DFT results

We ran r²SCAN on a neutral missing Pd atom (site 2 of 3) in Mg4NbPd5 (#123) (40-atom cell) and found that its density of states N(E) averaged over approximately E_F ± 0.4 eV is 0.417 states/eV per atom.